Computed values

C6H5F [P43212] was studied in r²SCAN+rVV10, where its unit-cell volume equals 454.1 Å³ and its number of formula units Z equals 4.

NiZr [Pm-3m] was studied in DFT (PBE), where its unit cell volume (2 atoms) equals 33.04 Å³.

Within r2SCAN meta-GGA, NiLaP [P63/mmc] is found to have a unit cell volume (12 atoms) of 229.9 Å³.

Within r2SCAN meta-GGA, CuSb [P63/mmc] is found to have a unit cell volume (Z = 2) of 77.08 Å³ and a volume per atom of 19.27 Å³.